DFT results

* monoclinic C₂H₄K₂N₂O₅ (P2₁/c, No. 14), H vacancy defect, Wyckoff 4e, x = 0.41, y = 0.15, z = 1.01: r²SCAN+rVV10 with HSE06 band edges transition level ε(0/−1) measured from the VBM 2.35 eV, transition level ε(0/−1) measured down from the CBM 2.15 eV
* monoclinic CdAg₂GeTe₃Se (Cm, No. 8), F substituting for Te, at (0.12, 0.23, 0.73) on the 4b Wyckoff position: HSE06 transition level ε(+1/0) measured from the VBM 0.63 eV, transition level ε(+1/0) measured down from the CBM 0.01 eV